First-principles data

r²SCAN gives CaGaSiN₃ (Pmc2₁, No. 26) a D_calc of 4.13 g/cm3 and a cohesive energy of 5.16 eV/atom.
r²SCAN gives Th₅Ge₄As (I4/m, No. 87) a perceptual lightness L* of 70, an a* (CIELAB colour) of -1, a b* (CIELAB color) of -2 and a chroma in the CIE L*a*b* colour space of 2.
r²SCAN predicts that CaAgSn (P-6m2) has an atomic volume of 24.6 Å^3/atom.
r²SCAN+rVV10 gives the La₄CoTe₂(100) surface (I4/mmm, No. 139) (thickness t = 12.1 Å) a WF of 2.65 eV.